Computed values

At the r²SCAN level, GaVO$_{3}$ (space group #63) shows a mean V spin moment together with the spin it induces in its surroundings of 1.91 μB. According to r2SCAN+U, TbCrO$_{4}$ (terbium chromate(V)) (space group #98) has a mean Cr spin moment together with the spin it induces in its surroundings of 1 μB. At the r2SCAN+U level, SrMnF$_{4}$ (space group #88) shows a mean Mn spin moment together with the spin it induces in its surroundings of 5 μB. At the r²SCAN level, RhPd$_{2}$Pt (space group #123) shows a mean Rh spin moment together with the spin it induces in its surroundings of 1.26 μB, a mean Pd spin moment together with the spin it induces in its surroundings of 0.42 μB and a mean Pt spin moment together with the spin it induces in its surroundings of 0.25 μB. According to r2SCAN+U+rVV10, KVAsI$_{6}$ (space group #149) has a mean V spin moment together with the spin it induces in its surroundings of 3 μB. At the r2SCAN+U level, elpasolite Rb$_{2}$NaFeF$_{6}$ shows a mean Fe spin moment together with the spin it induces in its surroundings of 5 μB. According to r²SCAN, ThFe2Si2 (space group I4/mmm) (remark: With all its spins parallel, the crystal lies 43 meV per spin above this order in r2SCAN, which is far less than in the model. So its spins don't follow the model, and none of these values can be relied on) has a mean Fe spin moment together with the spin it induces in its surroundings of 2.16 μB. According to r²SCAN, Na2FeReO6 (space group R-3) has a mean Fe spin moment together with the spin it induces in its surroundings of 4.91 μB. At the r²SCAN level, TaCoIr (space group #194) (remark: With all its spins parallel, the crystal lies 4.4 meV per spin above this order in r2SCAN, which is far less than in the model. So its spins don't follow the model, and none of these values can be relied on) shows a mean Co spin moment together with the spin it induces in its surroundings of 0.82 μB. At the r²SCAN level, BaLaNiSe$_{3}$ (space group #63) (remark: With all its spins parallel, the crystal lies 43 meV per spin above this order in r2SCAN+rVV10, which is far more than in the model. So its spins don't follow the model, and none of these values can be relied on) shows a mean Ni spin moment together with the spin it induces in its surroundings of 0.99 μB. According to r2SCAN+rVV10, Rb$_{2}$MnGeS$_{4}$ (space group #70) has a mean Mn spin moment together with the spin it induces in its surroundings of 5 μB. At the r²SCAN level, CrAl10 (space group Fd-3m) shows a mean Cr spin moment together with the spin it induces in its surroundings of 1.19 μB. According to r2SCAN+U+rVV10, K2Hg2NiBr8 (space group P-1) has a mean Ni spin moment together with the spin it induces in its surroundings of 2 μB. At the r²SCAN level, Rh2O3(II)-type iron sesquioxide shows a mean Fe spin moment together with the spin it induces in its surroundings of 4.63 μB. At the r2SCAN+U level, CsFeMoF$_{6}$ (space group #74) shows a mean Fe spin moment together with the spin it induces in its surroundings of 4 μB and a mean Mo spin moment together with the spin it induces in its surroundings of 3 μB. At the r²SCAN level, Cr2Al (space group I4/mmm) (remark: The state that began with all its spins parallel has lost its moments, and lies 279 meV per spin above this order in r2SCAN, which is far less than parallel spins do in the model. So its spins don't follow the model, and none of these values can be relied on) shows a mean Cr spin moment together with the spin it induces in its surroundings of 2.43 μB. At the r2SCAN+U level, MnSc$_{6}$O$_{12}$ (space group #148) shows a mean Mn spin moment together with the spin it induces in its surroundings of 1 μB. At the r2SCAN+U+rVV10 level, CoMn$_{3}$O$_{8}$ (space group #166) shows a mean Co spin moment together with the spin it induces in its surroundings of 1 μB and a mean Mn spin moment together with the spin it induces in its surroundings of 3 μB. At the r²SCAN level, Y$_{2}$ZrZn$_{3}$ (space group #164) shows a mean Zr spin moment together with the spin it induces in its surroundings of 1.28 μB. At the r2SCAN+U+rVV10 level, KPbCoCl$_{5}$ (space group #15) shows a mean Co spin moment together with the spin it induces in its surroundings of 3 μB. At the r2SCAN+U level, Ba$_{5}$Nd$_{8}$Mn$_{4}$O$_{21}$ (space group #87) shows a mean Mn spin moment together with the spin it induces in its surroundings of 5 μB. According to r2SCAN+U, ZnMnO$_{3}$ (space group #62) has a mean Mn spin moment together with the spin it induces in its surroundings of 3 μB. At the r²SCAN level, LaFe$_{2}$GeP (space group #107) shows a mean Fe spin moment together with the spin it induces in its surroundings of 2.33 μB. At the r2SCAN+U level, Tl$_{2}$WF$_{6}$ (space group #14) shows a mean W spin moment together with the spin it induces in its surroundings of 2 μB.